DFT results

Formula  Space group  Method  Remark  Result
CaZnUO5  Pm  DFT (r2SCAN)  -  total magnetic moment 0.00 μB/formula unit
Mn2CoGe  F-43m  DFT (LDA)  -  net magnetic moment 3.00 μB per formula unit
Pt2Ni3CoAl6  Amm2  DFT (LDA)  -  magnetic moment 0.00 μB/formula unit
Co7NiGe4  C2/m  optPBE-vdW  another spin order may be lower  total magnetic moment 2.65 μB/formula unit